formula & symmetry & theory & result \\
\hline
MnFe3As4 & Pm & r²SCAN & unit cell volume 117.6 Å³; number of formula units Z 1 \\
ordered BaSe$_{0.5}$Te$_{0.5}$ & #166 & PET-OMAD-S (machine-learned potential) & unit cell volume (hexagonal axes, 12 atoms) 461.2 Å³; volume per atom 38.44 Å³ \\
TiTaSi$_{4}$ & #6 & PET-OMat-S (machine-learned potential) & unit cell volume 88.08 Å³; number of atoms in the cell 6; volume per atom 14.68 Å³ \\
Cd2Zn6SeSTe6 & Cm & SevenNet-l3i5 (machine-learned potential) & unit cell volume 933.5 Å³; number of formula units Z 2 \\